Simulation summary

gadolinium ytterbium selenide GdYbSe₃ (Cmcm) / r2SCAN+rVV10 / absolute value of the spin moment μ_S at the Gd site (SOC included): 6.97 μB / absolute value of the spin moment μ_S at the Yb site (SOC included): 0.54 μB
cesium barium uranium telluride Cs₃Ba₂UTe₆ (C2/m) / r2SCAN+rVV10 / absolute value of the spin moment μ_S at the U site (SOC included): 1.51 μB